Simulation summary

* Mn2IrCo2CuAl2 in P-4m2, P-4m2 order with 67% unlike pairs: vdW-DF2 (remark: doubtful: it includes the strain energy of another functional's geometry) energy per atom referenced to the P-4m2-ordered phase with 100% unlike pairs 0.876 meV/atom